Computed values

compound; space group; theory; remark; result
tetragonal Mg2CuInSe4; I-42m; PET-OMAD-S (machine-learned potential); -; "GH 16.20 GPa; E_Hill 44.06 GPa; second-order elastic constant C11 64.67 GPa; second-order elastic constant C12 46.61 GPa; second-order elastic constant C13 46.33 GPa; second-order elastic constant C33 65.42 GPa"
cubic NbCo4Pt; F-43m; r2SCAN meta-GGA; doubtful; "GH 81.88 GPa; E_Hill 218.9 GPa; second-order elastic constant C11 327.4 GPa; second-order elastic constant C12 171.7 GPa; second-order elastic constant C44 84.69 GPa; orbital contribution to the magnetic moment of the most magnetic element 0.044 Bohr magnetons"
orthorhombic BaCu2GeS4; I222; r2SCAN meta-GGA; -; "GH 11.30 GPa; E_Hill 30.77 GPa; VRH Poisson's ratio 0.361; longitudinal sound speed in the polycrystalline material 3.517 km/s; transverse wave speed cT in a polycrystalline solid 1.639 km/s"
monoclinic SrCaO4; C2; PET-MAD-S 1.6 (machine-learned potential); -; "GH 39.03 GPa; E_Hill 101.5 GPa; VRH Poisson's ratio 0.300; longitudinal sound speed in the polycrystalline material 5.974 km/s; transverse wave speed cT in a polycrystalline solid 3.195 km/s; elastic-constant Debye temperature TD 442.1 K"
triclinic Rb3GaF6; P-1; PET-MAD-S 1.6+D3(BJ) (machine-learned potential); -; "GH 8.60 GPa; E_Hill 24.12 GPa; VRH Poisson's ratio 0.402; longitudinal sound speed in the polycrystalline material 3.568 km/s; transverse wave speed cT in a polycrystalline solid 1.446 km/s; elastic-constant Debye temperature TD 186.8 K"
Ta4Ru3; P6/mmm; MACE-MPA-0 (machine-learned potential); -; "GH 49.68 GPa; E_Hill 139.2 GPa; second-order elastic constant C11 347.7 GPa; second-order elastic constant C12 215.1 GPa; second-order elastic constant C13 172.0 GPa; second-order elastic constant C33 311.9 GPa"
trigonal Fe2Pb; P-3m1; PET-OMat-S (machine-learned potential); -; "GH 10.42 GPa; E_Hill 30.17 GPa; second-order elastic constant C11 118.3 GPa; second-order elastic constant C12 98.30 GPa; second-order elastic constant C13 68.85 GPa; second-order elastic constant C33 146.8 GPa"
Zr5NbAu2; P-4m2; PET-OMat-S (machine-learned potential); -; "GH 54.14 GPa; E_Hill 141.2 GPa; second-order elastic constant C11 229.5 GPa; second-order elastic constant C12 61.61 GPa; second-order elastic constant C13 64.78 GPa; second-order elastic constant C33 242.8 GPa"